First-principles data

Q: What does r²SCAN give for ZnSe2O5 (space group #60)?
A: The mean longitudinal polar phonon is 52 meV.

Q: What does r2SCAN+rVV10 give for amorphous C75H25 at 2.478 g/cm³ (remark: a learned potential made the glass)?
A: The pressure is 8.9 GPa.

Q: What does r2SCAN with spin–orbit coupling give for Ni3Sr (space group #63)?
A: The magnetic anisotropy constant is 0.69 MJ/m³ and the magnetic anisotropy energy is 0.10 meV per magnetic atom.

Task: estimate the r²SCAN result for NiAuZn3 (space group P21/m).
Answer: field gradient Vzz (Ni) -1.53 ×10²¹ V/m², field gradient's asymmetry (Ni) 0.59, quadrupole coupling size (Ni) 6.00 MHz and highest NQR line (Ni) 3.17 MHz

Task: estimate the r2SCAN+rVV10 result for Tutton's salt (NH4)2Mg(SO4)2·6H2O.
Answer: field gradient Vzz (N) -0.40 ×10²¹ V/m², field gradient's asymmetry (N) 0.39, quadrupole coupling size (N) 0.197 MHz, highest NQR line (N) 0.167 MHz, field gradient Vzz (Mg) -0.72 ×10²¹ V/m² and field gradient's asymmetry (Mg) 0.58

Task: estimate the r2SCAN with HSE06 band edges result for Al substituting for Zn in BaZnCO3F2 (space group #176).
Answer: unpaired electrons (charge +1) 0.00, unpaired electrons (charge 0) 1 and unpaired electrons (charge -1) 0.00

Task: estimate the r²SCAN result for RhFeGe (space group #129).
Answer: resistivity times mean free path along worst axis 96.2 ×10⁻¹⁶ Ω m²

Task: estimate the r²SCAN result for GaZn6Rh2 (space group #12).
Answer: shear modulus 48.2 GPa, Young's modulus 129 GPa, Poisson ratio 0.34, density 8.97 g/cm³, hydrostatic bulk modulus 134 GPa and universal anisotropy index 1.6